| crystal | symmetry | method | result |
|---|---|---|---|
| Na2Be4(B2O5)(BO3)2 | P1 | revPBE | cell volume (168 atoms) 1707 Å³; volume per atom 10.16 Å³ |
| Zr3MoCN3 | Amm2 | r2SCAN | cell volume V 188.7 Å³; number of formula units Z 2 |
| CaPdSn2 | Cmcm | HSE06 | volume of the unit cell (16 atoms) 394.8 Å³ |
| La2Pd2ZnHgGa4 | No. 21 | r²SCAN+SOC | cell volume V 404.2 Å³; number of formula units Z 2 |
| TaSnPtS6 | P3m1 | rev-vdW-DF2 | volume of the unit cell (9 atoms) 183.4 Å³ |
| CsTa6W3Si18N36 | No. 187 | r2SCAN | unit cell volume (Z = 1) 872.3 Å³ |
| TaV2C2 | No. 166 | PBEsol | conventional cell volume (hexagonal axes) 163.2 Å³; number of formula units Z 3 |
| Mn2FeF6 | No. 162 | PBE | cell volume V 115.2 Å³; number of atoms in the cell 9 |